Calculated properties

Dy6FeTe2 in P-62m | r2SCAN+rVV10 | formation energy from the elements: -0.72 eV per atom
AgMg<sub>5</sub>Y in #63 | r2SCAN | formation energy from the elements: -0.14 eV per atom
RhAlZnO<sub>4</sub> in #74 | r2SCAN | formation energy from the elements: -2.03 eV per atom
Mo<sub>2</sub>LaSi<sub>2</sub>C in #123 | r2SCAN+rVV10 (remark: doubtful: it includes the strain energy of another functional's geometry) | formation energy from the elements: -0.54 eV per atom